Computed values

According to r2SCAN+rVV10, a neutral Se vacancy in LaYCdSe4 in Imma (remark: unsure) has a change of the net moment by a vacancy of 0.00 μB.
According to r²SCAN, a neutral In-site vacancy (V_In) in ScRh4In3 in Im-3m, #229 has a change of the net moment by a vacancy of 0.00 μB.
According to r²SCAN, a neutral La-site vacancy (V_La) in LaSeF in P63/mmc, #194 has a change of the net moment by a vacancy of 2.44 μB.
According to r²SCAN, a neutral O vacancy in Mg2Ti7O15 in P21/m has a change of the net moment by a vacancy of -0.01 μB.